We ran PBEsol on orthorhombic NaY2CuGe2 (#26) and found that its conventional cell volume (12 atoms) is 242.0 Å³.
We ran rVV10 on InHBr2 (P63/mmc) and found that its conventional cell volume (8 atoms) is 173.8 Å³.
When monoclinic MnSeO3 (#9) is calculated with r2SCAN+U, the conventional cell volume (20 atoms) is 262.8 Å³.
We ran PET-OMat-S (machine-learned potential) on hexagonal Co4NiPd3 (#187) and found that its conventional cell volume is 102.0 Å³, its number of atoms in the cell is 8 and its volume per atom is 12.74 Å³.
We ran PET-OMat-S+D3(BJ) (machine-learned potential) on rhombohedral In3GaN4 (#166) and found that its conventional cell volume (hexagonal axes) is 286.7 Å³, its number of formula units Z is 3 and its volume per atom is 11.95 Å³.
We ran GFN1-xTB (tight binding) on monoclinic Si3C2 (#8) and found that its conventional cell volume is 258.8 Å³, its number of atoms in the cell is 20 and its volume per atom is 12.94 Å³.
We ran rigid-ion Morse (force field) on LiNbO3-type ZnSnO3 (R3c) and found that its conventional cell volume (hexagonal axes, 30 atoms) is 330.9 Å³.
We ran r2SCAN on trigonal Nb2Co4Si3 (#164) and found that its conventional cell volume (Z = 1) is 113.9 Å³ and its volume per atom is 12.66 Å³.
When SrMgPdGe2 (I-4m2) is calculated with HSE03, the conventional cell volume (10 atoms) is 209.0 Å³.
We ran MACE-MPA-0 (machine-learned potential) on hexagonal AgBSi (#194) (remark: doubtful: it relaxed to a cell whose proportions differ from the given one's by over 8%) and found that its conventional cell volume (Z = 2) is 85.26 Å³ and its volume per atom is 14.21 Å³.
When TlPuGeS3 (P21/m) is calculated with r2SCAN+rVV10, the conventional cell volume (Z = 2) is 313.6 Å³.
When arsenolite (As4O6) (Fd-3m) is calculated with r2SCAN+rVV10, the conventional cell volume (80 atoms) is 1304 Å³.
When monoclinic RhIrSb2Se2 (#4) is calculated with r2SCAN, the conventional cell volume (Z = 2) is 241.6 Å³ and the volume per atom is 20.13 Å³.
When triclinic Pb7PdGa16Te16Se16 (#1) is calculated with HSEsol, the conventional cell volume (56 atoms) is 1609 Å³.
When wurtzite CdS (P63mc) is calculated with PBEsol, the conventional cell volume is 99.47 Å³ and the number of formula units Z is 2.
We ran TM on KHg2-type SrAl2 and found that its conventional cell volume is 291.0 Å³ and its number of atoms in the cell is 12.